Computed values

r2SCAN run on sanguite (potassium trichlorocuprate(II)) finished: total magnetic moment = 0.00 μB/formula unit
r2SCAN run on In4GeS3 (I4/mmm) finished: net moment = 0.00 μB per formula unit